* Rb2MoWCl12 (R-3m), +3% biaxial strain in the (0001) plane: r2SCAN spin polarisation near the Fermi level 88.69 %, largest spin moment on one atom 1.230 μB